With r²SCAN, we obtain for AgTcO4 (I41/amd) a unit-cell volume (Z = 4) of 369.4 Å³.
Calculations on TiGe2O6 (C2/c) with r²SCAN yield a unit cell volume of 463.0 Å³, a number of formula units Z of 4 and a volume per atom of 12.86 Å³.
With PET-MAD-S 1.6 (machine-learned potential), we obtain for tetragonal Hf5Pt3 (#115) a conventional cell volume (Z = 1) of 148.1 Å³ and a volume per atom of 18.51 Å³.
Calculations on Rb2TaNbO6 (Imm2) with r²SCAN yield a conventional cell volume of 270.8 Å³ and a number of formula units Z of 2.
Calculations on monoclinic NaAg5Cl6 (#12) with r²SCAN yield a volume of the conventional unit cell of 514.6 Å³, a number of atoms in the cell of 24 and a volume per atom of 21.44 Å³.
With PET-OMat-S (machine-learned potential), we obtain for rhombohedral BaPtGa2 (#166) a cell volume (hexagonal axes, Z = 3) of 297.5 Å³.
With SOGGA, we obtain for orthorhombic Sr2Cu3O5 (#65) a volume of the conventional unit cell (20 atoms) of 258.3 Å³ and a volume per atom of 12.92 Å³.
With PET-MAD-S 1.6 (machine-learned potential), we obtain for tetragonal Ta2Mo5 (#139) a unit-cell volume (14 atoms) of 228.4 Å³.